Simulation summary

When Mo1 S1 Se9 Ta4 (R3m, No. 160) is calculated with r²SCAN+rVV10, the energy above the convex hull is 12 meV/atom, the cohesive energy of the solid is 5.37 eV per atom, the total density of states (TDOS) at E_F is 0.40 per eV per atom, the band value of the electronic specific heat coefficient is 14.1 mJ/(mol K²), the density ρ is 7.98 g cm⁻³ and the DFT+SOC formation energy is -0.918 eV per atom.

When CrRh₃ intermetallic (Pm-3m, No. 221) (+1% isotropic strain within the (001) plane) is calculated with PBEsol+DMFT, the coefficient of the T-linear term in the electronic heat capacity is 31.192 mJ/(mol K²).

When the yttrium palladium silicide Y₂Pd₃Si₅ (Ibam, No. 72) is calculated with r2SCAN, the energy above the convex hull is 19 meV/atom, the cohesive energy of the solid is 5.21 eV per atom, the total density of states (TDOS) at E_F is 0.24 per eV per atom, the band value of the electronic specific heat coefficient is 5.7 mJ/(mol K²) and the density ρ is 6.27 g cm⁻³.

When MoSi2-type OsAl₂ is calculated with r2SCAN, the heat capacity at 50 K and constant volume is 8.7 J/(mol K), the heat capacity at 100 K and constant volume is 28.8 J/(mol K), the heat capacity at 200 K and constant volume is 54.0 J/(mol K), the heat capacity at 298 K and constant volume is 63.9 J/(mol K), the heat capacity at 600 K and constant volume is 71.7 J/(mol K) and the heat capacity at 1000 K and constant volume is 73.8 J/(mol K).

We ran r²SCAN+rVV10 on C₁₄H₈Li₂O₄ (P2₁/c, No. 14) and found that its heat capacity at 50 K and constant volume is 45 J/(mol K), its heat capacity at 100 K and constant volume is 101 J/(mol K), its heat capacity at 200 K and constant volume is 196 J/(mol K), its heat capacity at 298 K and constant volume is 280 J/(mol K), its heat capacity at 600 K and constant volume is 459 J/(mol K) and its heat capacity at 1000 K and constant volume is 566 J/(mol K).

When the manganese nickel arsenide MnNiAs₂ (Pmn2₁, No. 31) is calculated with r2SCAN, the energy above the convex hull is 57 meV/atom, the cohesive energy of the solid is 3.73 eV per atom, the total density of states (TDOS) at E_F is 0.44 per eV per atom, the band value of the electronic specific heat coefficient is 4.12 mJ/(mol K²) and the density ρ is 7.07 g cm⁻³.

We ran r2SCAN on Y4AuPSe2 (P2/m) and found that its energy above the convex hull is 69 meV/atom, its cohesive energy of the solid is 5.25 eV per atom, its total density of states (TDOS) at E_F is 0.50 per eV per atom, its band value of the electronic specific heat coefficient is 9.36 mJ/(mol K²), its density ρ is 6.34 g cm⁻³ and its DFT+SOC formation energy is -1.725 eV per atom.

We ran PBEsol+DMFT on As1 Nb1 P1 Ta1 (Pc, No. 7) and found that its coefficient of the T-linear term in the electronic heat capacity is 0.380 mJ/(mol K²).

We ran PBEsol+DMFT on Zr2TaVN2 (P4mm) and found that its coefficient of the T-linear term in the electronic heat capacity is 8.970 mJ/(mol K²).

When Ti₃NbGa intermetallic (P2₁/m, No. 11) is calculated with r2SCAN, the energy above the convex hull is 72 meV/atom, the cohesive energy of the solid is 4.88 eV per atom, the total density of states (TDOS) at E_F is 0.89 per eV per atom, the band value of the electronic specific heat coefficient is 10.50 mJ/(mol K²) and the density ρ is 6.02 g cm⁻³.

We ran r2SCAN on Ti6PtC4 (Cmcm) and found that its energy above the convex hull is 14 meV/atom, its cohesive energy of the solid is 6.81 eV per atom, its total density of states (TDOS) at E_F is 0.33 per eV per atom, its band value of the electronic specific heat coefficient is 8.5 mJ/(mol K²), its density ρ is 6.67 g cm⁻³ and its DFT+SOC formation energy is -0.968 eV per atom.

When La₃Ni₂In₇ intermetallic (Cmmm, No. 65) is calculated with a learned potential, harmonic, at constant volume, without any electrons' part, on a structure that the potential relaxed and DFT didn't, the lattice specific heat C_v at 298 K (harmonic phonons, ML potential) is 290 J/(mol K).

We ran r2SCAN on the lanthanum iridium platinum nitride La₆Ir₂PtN (P2₁/c, No. 14) and found that its energy above the convex hull is 66 meV/atom, its cohesive energy of the solid is 5.74 eV per atom, its total density of states (TDOS) at E_F is 0.80 per eV per atom, its band value of the electronic specific heat coefficient is 18.9 mJ/(mol K²), its density ρ is 8.81 g cm⁻³ and its DFT+SOC formation energy is -0.887 eV per atom.

We ran r2SCAN on the manganese nickel arsenide MnNiAs₆ (C2/m, No. 12) and found that its energy above the convex hull is 30 meV/atom, its cohesive energy of the solid is 3.32 eV per atom, its total density of states (TDOS) at E_F is 0.42 per eV per atom, its band value of the electronic specific heat coefficient is 8.00 mJ/(mol K²) and its density ρ is 6.27 g cm⁻³.

When Au₅In₂Ga₂ intermetallic (C2/m, No. 12) is calculated with r2SCAN, the energy above the convex hull is 75 meV/atom, the cohesive energy of the solid is 3.22 eV per atom, the total density of states (TDOS) at E_F is 0.36 per eV per atom, the band value of the electronic specific heat coefficient is 7.56 mJ/(mol K²), the density ρ is 11.68 g cm⁻³ and the DFT+SOC formation energy is -0.160 eV per atom.

When the barium gold silicide BaAu₂Si (Pm, No. 6) is calculated with r2SCAN, the energy above the convex hull is 73 meV/atom, the cohesive energy of the solid is 3.96 eV per atom, the total density of states (TDOS) at E_F is 0.22 per eV per atom, the band value of the electronic specific heat coefficient is 2.08 mJ/(mol K²), the density ρ is 8.35 g cm⁻³ and the DFT+SOC formation energy is -0.588 eV per atom.